Calculated properties

Ba4 La1 O12 Ru3 (space group #12); r2SCAN (remark: without LO-TO splitting); highest phonon wavenumber at q = 0 (without LO–TO splitting) 772 cm⁻¹
Ca1 Ga1 Pd2 (space group #194); r2SCAN; N(E$_F$) 0.39 per eV per atom
Sc2S2Te (space group Immm), +3% biaxial strain in the (001) plane, other dimensions held; GLLB-SC; electron effective mass 0.81 m₀
Sc2In (space group P63/mmc); r2SCAN; volume 23.0 A^3/atom